First-principles data

* tetragonal AlAs (space group P42/mnm): DFT (PBEsol) wavenumber of the lowest-lying optical phonon at the Brillouin zone centre (negative if imaginary) 25.60 1/cm, coefficient of linear expansion at 300 K averaged over the three principal axes 3.024 ppm/K, Cp (300 K) 44.38 J/(mol K), S at 298.15 K 56.90 J/(mol K) [experimental value: AlAs (cubic, F-43m): heat capacity = 45.8 J/(mol K) (300 K), standard entropy = 60.2 J/(mol K) (298 K); AlAs (sphalerite, F-43m): linear thermal expansion coefficient = 5.2 10⁻⁶/K (300 to 1100 K, mean, from lattice parameter data)]
* hexagonal Zr2S (space group P63/mmc): DFT (r2SCAN) wavenumber of the lowest-lying optical phonon at the Brillouin zone centre (negative if imaginary) 85.89 1/cm, coefficient of linear expansion at 300 K averaged over the three principal axes 6.587 ppm/K, linear thermal expansivity normal to the c-axis at 300 K 5.508 ppm/K, linear thermal expansivity along c at 300 K 8.745 ppm/K, Gruneisen gamma at 300 K 1.299, Cp (300 K) 70.17 J/(mol K)
* orthorhombic Au3TaSe2Te2 (space group Cmm2): DFT (PBEsol) wavenumber of the lowest-lying optical phonon at the Brillouin zone centre (negative if imaginary) 34.93 1/cm, coefficient of linear expansion at 300 K averaged over the three principal axes 9.189 ppm/K, Gruneisen gamma at 300 K 0.653, Cp (300 K) 194.00 J/(mol K), S at 298.15 K 358.96 J/(mol K)
* tetragonal TiNb3 (space group P4/mmm): PET-OMAD-S (machine-learned potential) wavenumber of the lowest-lying optical phonon at the Brillouin zone centre (negative if imaginary) 109.6 1/cm, coefficient of linear expansion at 300 K averaged over the three principal axes 9.135 ppm/K, Gruneisen gamma at 300 K 1.565, Cp (300 K) 97.28 J/(mol K), S at 298.15 K 151.52 J/(mol K)
* rhombohedral CuSiPS (space group R3m): DFT (r2SCAN) wavenumber of the lowest-lying optical phonon at the Brillouin zone centre (negative if imaginary) 92.55 1/cm, coefficient of linear expansion at 300 K averaged over the three principal axes 6.822 ppm/K, linear thermal expansivity normal to the c-axis at 300 K 5.384 ppm/K, linear thermal expansivity along c at 300 K 9.697 ppm/K, Gruneisen gamma at 300 K 1.013, Cp (300 K) 84.88 J/(mol K)
* rhombohedral Ca2PI (space group R-3m): DFT (PBEsol) wavenumber of the lowest-lying optical phonon at the Brillouin zone centre (negative if imaginary) 70.61 1/cm, coefficient of linear expansion at 300 K averaged over the three principal axes 18.26 ppm/K, linear thermal expansivity normal to the c-axis at 300 K 15.75 ppm/K, linear thermal expansivity along c at 300 K 23.27 ppm/K, Gruneisen gamma at 300 K 1.460, Cp (300 K) 96.48 J/(mol K)
* trigonal HfTaN2 (space group P-3m1): PET-OMAD-S (machine-learned potential) wavenumber of the lowest-lying optical phonon at the Brillouin zone centre (negative if imaginary) 110.5 1/cm, coefficient of linear expansion at 300 K averaged over the three principal axes 7.373 ppm/K, linear thermal expansivity normal to the c-axis at 300 K 12.13 ppm/K, linear thermal expansivity along c at 300 K -2.135 ppm/K, Gruneisen gamma at 300 K 2.063, Cp (300 K) 81.20 J/(mol K)
* tetragonal Zr2Sn (space group I4/mmm): DFT (r2SCAN) wavenumber of the lowest-lying optical phonon at the Brillouin zone centre (negative if imaginary) 153.5 1/cm, coefficient of linear expansion at 300 K averaged over the three principal axes 8.211 ppm/K, linear thermal expansivity normal to the c-axis at 300 K 7.130 ppm/K, linear thermal expansivity along c at 300 K 10.38 ppm/K, Gruneisen gamma at 300 K 1.504, Cp (300 K) 73.74 J/(mol K)
* B3P2Sb (space group Imm2): PET-OMAD-S (machine-learned potential) wavenumber of the lowest-lying optical phonon at the Brillouin zone centre (negative if imaginary) 169.5 1/cm, coefficient of linear expansion at 300 K averaged over the three principal axes 3.436 ppm/K, Gruneisen gamma at 300 K 0.695, Cp (300 K) 98.52 J/(mol K), S at 298.15 K 85.50 J/(mol K)
* Y4As3Sb (space group Cmmm): PET-OMAD-S (machine-learned potential) wavenumber of the lowest-lying optical phonon at the Brillouin zone centre (negative if imaginary) 78.72 1/cm, coefficient of linear expansion at 300 K averaged over the three principal axes 11.70 ppm/K, Gruneisen gamma at 300 K 1.595, Cp (300 K) 194.48 J/(mol K), S at 298.15 K 285.76 J/(mol K)
* Au2Ag (space group Immm): PET-OMAD-S (machine-learned potential) wavenumber of the lowest-lying optical phonon at the Brillouin zone centre (negative if imaginary) 69.43 1/cm, coefficient of linear expansion at 300 K averaged over the three principal axes 15.51 ppm/K, Gruneisen gamma at 300 K 2.691, Cp (300 K) 76.08 J/(mol K), S at 298.15 K 137.76 J/(mol K)
* trigonal CaMg2P2 (space group P-3m1): DFT (r2SCAN) wavenumber of the lowest-lying optical phonon at the Brillouin zone centre (negative if imaginary) 169.2 1/cm, coefficient of linear expansion at 300 K averaged over the three principal axes 11.84 ppm/K, linear thermal expansivity normal to the c-axis at 300 K 10.05 ppm/K, linear thermal expansivity along c at 300 K 15.41 ppm/K, Gruneisen gamma at 300 K 1.275, Cp (300 K) 112.70 J/(mol K)